HSE06 predicts that Ga₃AgAsPSe₂ (Pmm2) (1/1 superlattice) has a density ρ of 5.176 g/cc, a nearest-neighbor distance averaged over all atoms of 2.444 Å, a lattice parameter a of 3.949 Å, a unit-cell edge length b of 3.952 Å, a c lattice constant of 11.94 Å and an As–neighbour distance averaged over the 4 closest atoms of 2.439 Å. HSE06 gives MnCu₂SiS₃Se (Cm) (keeping the Cu₂CdSiS₃Se lattice) a net magnetic moment μ of 0.6 μB per atom. LDA predicts that PbSi₄C (Imm2) (uniaxial strain ∥ [010]: -3.6%, transverse dimensions constant) (remark: doubtful) has an energy relative to the unstrained structure of 13.77 meV atom⁻¹. r²SCAN predicts that Ag₂NiY₈ (Cm) has a worst-axis resistivity scaling figure of merit ρ0 × λ of 49.0 ×10⁻¹⁶ Ω m² and a spin polarization of the current of -5 %. HSE06+D3 gives VIn₁₆Sc₁₅S₄₈ (P1) a density ρ of 3.84 g/cc and an energy above the lowest-energy combination of other phases of 54 meV atom⁻¹. r²SCAN gives YbTaH7 (P21/m) a free-carrier plasma frequency of 0.53 eV, an rms band velocity at the Fermi level of 0.90 ×10⁵ m/s, a ρλ of 278 ×10⁻¹⁶ Ω m², a minimum plasma energy ħω_p of 0.43 eV, a maximum plasma frequency of 0.66 eV and a ρλ product along the best axis of 196 ×10⁻¹⁶ Ω m². r²SCAN predicts that NiSbF (Pmn2₁) has a mean Bader charge on nickel atoms of 0.70 e, a mean Bader charge on antimony atoms of 0.07 e and a mean Bader charge on fluorine atoms of -0.77 e. HSE06 predicts that CdB₃O₃(OH)₅·H₂O (P-1) has a calculated E_gap of 6.4 eV. r²SCAN predicts that Al₃Pt₁₇Fe₁₀ (C2) has an E_form of -0.4 eV atom⁻¹. r²SCAN+rVV10 with HSE06 band edges gives a P-6m2 WC(10-10) contact to Immm LiC(011), coincidence cell 2 (remark: this method failed a lab check: a barrier's change between two metals on one substrate) an n-type Schottky barrier height of 2.92 eV and a p-type Schottky barrier height of 1.72 eV. r²SCAN gives Cu₅Pt₂La₄ (P2/m) a worst-axis resistivity scaling figure of merit ρ0 × λ of 24.5 ×10⁻¹⁶ Ω m². r²SCAN+U gives NaSrFeF6 (P212121) a TCW of 0.004 K. r²SCAN+D3(BJ) gives BrI (Cmcm) ((001)-plane biaxial strain: -3%) an electron effective mass m* of 0.78 m₀. r²SCAN+rVV10 shifted to the HSE06 gap gives Pb₂BaTe₃ (Immm) an index of refraction along a at a wavelength of 589 nm of 4.76, a b-axis refractive index at 589 nm of 6.15 and a refractive index at 589 nm for light polarized along c of 4.53. r²SCAN+rVV10 predicts that C6H6CeNO8S (P-1) has a stiffness matrix element C45 of -5.1 GPa, a stiffness matrix element C46 of 1.1 GPa and a stiffness matrix element C56 of 0.3 GPa. r²SCAN predicts that Hf₃N (P6₃22) has an energy below which phonons contribute half of the electrical resistivity at 77 K of 11 meV.